First-principles data

compound & space group & case & functional & remark & result \\
\hline
ordered In$_{2.5}$Ga$_{0.5}$S$_{4}$ & I-4, no. 82 & - & r2SCAN & - & formation enthalpy -0.65 eV per atom \\
CuNi$_{4}$Pt$_{3}$ & I4/mmm, no. 139 & at 5 GPa & PBEsol & - & magnetic moment 0.37 μB per atom \\
BaS$_{3}$Si & C2/c, no. 15 & at 300 K & r2SCAN+rVV10 & - & median free path of the heat carriers 49 nm; median velocity of the phonons responsible for heat conduction 2.0 km s⁻¹; τ$_{median}$ of heat-conducting phonons 20 ps \\
BiCdK$_{2}$SbSr & Pmc2$_{1}$, no. 26 & - & r2SCAN+rVV10 & - & hole effective mass along the c axis 0.36 m0; hole effective mass along a 0.40 m0; effective mass of holes in the b direction 2.2 m0 \\
orthorhombic calcium titanium trioxide & - & wavelength: 589 & HSE06 & - & n(589 nm, HSE06) 2.22; HSE06 birefringence at 589 nm 0.004 \\
cadmium carbodiimide (CdCN$_{2}$) & R-3m, no. 166 & - & r2SCAN & - & κ$_{L}$ along a at room temperature (BTE, r2SCAN) 5.65 W m-1 K-1; r2SCAN lattice thermal conductivity κ$_{L}$ in the b direction at room temperature from the phonon Boltzmann equation 5.65 W m-1 K-1; κ$_{L}$ along c at room temperature (r2SCAN-BTE) 9.33 W m-1 K-1; phonon mean-free-path at a normalised accumulated thermal conductivity of 0.5 at room temperature (Peierls–Boltzmann equation, r²SCAN) 32.0 nm; κ$_{L}$ (avg., isotopically pure, 300 K, r2SCAN-BTE) 6.93 W m-1 K-1; proportion of heat-carrying phonon scattering due to four-phonon interactions in an r2SCAN BTE calculation at room temperature 22.4 % \\
Cs2SrPb(CO3)TeF2 & P-6m2 & - & r2SCAN & - & formation enthalpy -2.23 eV per atom \\
FeNb$_{2}$PtSn$_{2}$ & I-42d, no. 122 & - & r2SCAN shifted to the HSE06 gap & - & calculated excess of the optical onset over the energy gap 0.71 eV; direct absorption onset at α = 10 μm⁻¹ 1.89 eV; direct optical absorption coefficient α at λ = 589 nm 52 per μm; η$_{max}$ of an ideal 0.5 μm thick solar cell (direct transitions only) 15.7 % \\
Cu$_{3}$GaY$_{3}$ & C2/m, no. 12 & - & r2SCAN & - & imaginary dielectric function ε$_{2}$ (interband only) at 0.5 eV 82; imaginary dielectric function ε$_{2}$ (interband only) at 0.75 eV 61; imaginary dielectric function ε$_{2}$ (interband only) at 1 eV 41; imaginary dielectric function ε$_{2}$ (interband only) at 1.25 eV 28; imaginary dielectric function ε$_{2}$ (interband only) at 1.5 eV 22; imaginary dielectric function ε$_{2}$ (interband only) at 2 eV 13 \\
YSc2CuAl3Ge2 & Amm2 & - & r2SCAN & - & formation enthalpy -0.69 eV per atom \\
Hg$_{2}$IKO$_{2}$ & P6$_{2}$22, no. 180 & at 300 K & r2SCAN+rVV10 & - & median speed of heat-carrying phonons along the highest-κ direction 1.2 km s⁻¹; median lifetime of heat-carrying phonons along the direction of highest thermal conductivity 3.8 ps \\
Ag$_{3}$CuPd$_{4}$ & C2/m, no. 12 & $\mathrm{Au_{Ag}}$ (next to 4 Ag and 8 Pd), 1 in 12 & HSE06 & - & substitution energy -0.10 eV \\
Na2CuP & Cmcm & - & r2SCAN & - & low-frequency dielectric constant 14.4 \\
orthorhombic palladium monosilicide & - & -2.4% biaxial strain in the (100) plane & PBEsol & - & electronic DOS in a window of about ±0.2 eV centered on the Fermi energy 0.271 states/eV per atom; average in-plane stress (tensile positive) -5.639 GPa \\
Cr$_{6}$P$_{4}$Ti & P-6m2, no. 187 & - & r2SCAN & - & Ti 3d PDOS at E$_{F}$ (states/eV/Ti atom) 0.61; Cr 3d PDOS at E$_{F}$ (states/eV/Cr atom) 0.53; P 3p PDOS at E$_{F}$ (states/eV/P atom) 0.092 \\
LiGeBO4 & I-4 & at 600 K & r2SCAN & - & frequency at which the normalised accumulated lattice thermal conductivity for 100 nm crystallites reaches 50% 111 cm-1; frequency at which the normalised accumulated lattice thermal conductivity for 100 nm crystallites reaches 90% 253 cm-1 \\
B$_{4}$Co$_{3}$Fe & Pm, no. 6 & - & r2SCAN & - & volume magnetization μ$_{0M}$ 0.20 T; P(E$_{F}$) -52 % \\
SrAl & P4/nmm & - & the learned potential PET-MAD, at its own relaxed structure and not DFT's & - & volume after relaxation with a machine learning potential 33.37 Å^3/atom; MLFF-predicted E$_{form}$ after MLFF relaxation -0.195 eV per atom; MLIP energy above competing phases (MLIP-relaxed structures) 68 meV per atom \\
Mg2ZnAl & P63/mmc & - & PBEsol & - & bulk modulus K 50 GPa \\
F$_{6}$TiY & Immm, no. 71 & - & HSE06 & - & calculated E$_{g}$ 3.09 eV \\
Lu$_{2}$O$_{5}$Ti & Cmcm, no. 63 & - & r2SCAN & - & formation enthalpy -3.63 eV per atom \\
LaMg$_{3}$(100) (Fm-3m) on a Bi$_{2}$O$_{2}$Se(112) (I4/mmm) substrate & - & - & r2SCAN+rVV10 & this method failed a lab check: work of separation & work of separation W$_{sep}$ 2.29 J m⁻² \\
AsNiPa & P-6m2, no. 187 & - & r2SCAN & - & 4s orbital population per As atom (occupied states) 1.4; centre of gravity of the occupied As 4s states with respect to the Fermi energy -12.01 eV; 4p orbital population per As atom (occupied states) 3.5; centre of gravity of the occupied As 4p states with respect to the Fermi energy -4.26 eV \\
NbB on top of AlGaN$_{2}$(0001) & - & - & r2SCAN & - & interface energy per unit area 1.30 J m⁻² \\
wurtzite gallium mononitride & - & ($\mathrm{Ca_{Ga}}$ + $\mathrm{C_{N}}$) complex & HSE06 & - & metastable charge-state transition level (-/0) referenced to the VBM 0.56 eV; metastable charge-state transition level (-/0) under the CBM 2.64 eV \\
FeHf$_{2}$Zn & P4/mmm, no. 123 & - & r2SCAN & - & zz component of the Zn electric-field-gradient tensor in its principal axis system -0.06 ×10²¹ V/m²; EFG asymmetry parameter η at the Zn site 0.00; modulus of the zinc nuclear quadrupole coupling e²Qq/h 0.172 MHz; highest Zn NQR frequency 0.052 MHz \\
Ag$_{2}$Zn$_{7}$ & Cmcm, no. 63 & - & r2SCAN & - & plasma energy 7.29 eV; square root of the mean-square Fermi velocity 13.0 ×10⁵ m/s; λ × ρ$_{0}$ 12.6 ×10⁻¹⁶ Ω m²; lowest Drude plasma frequency 6.58 eV; ħω_p (max) 8.30 eV; ρλ along the most favorable axis 10.7 ×10⁻¹⁶ Ω m² \\
Cs3VS4 & Pnma & - & r2SCAN+rVV10 shifted to the HSE06 gap & - & long-wavelength refractive index 2.10; electronic dielectric constant 4.41; index of refraction n for 589 nm light 2.27; birefringence Δn at long wavelengths 0.020; refractive-index anisotropy at 589 nm 0.026; Abbe no. 6.7 \\
Sr2Sc2O5 & Pbam & - & DD-RSH-CAM with spin-orbit coupling & - & calculated E$_{g}$ 5.77 eV \\
Ta on c-BN(110) & - & - & r2SCAN with HSE06 band edges & this method failed its lab check & φ$_{Bn}$ 3.14 eV; φ$_{Bp}$ 2.65 eV \\
Al$_{4}$GaGeMn$_{2}$ & P-3m1, no. 164 & 2 + 2 superlattice & PBEsol & - & density ρ 5.214 g/cm^3; mean nearest-neighbor separation 2.470 Å; lattice parameter a 4.090 Å; cell length c 15.83 Å; average distance between Ge and its 3 nearest neighbours 2.362 Å; average distance between Ga and its 3 nearest neighbours 2.362 Å \\
F$_{48}$Se$_{7}$W & R-3, no. 148 & - & HSE06+D3 & - & formation enthalpy -1.83 eV per atom \\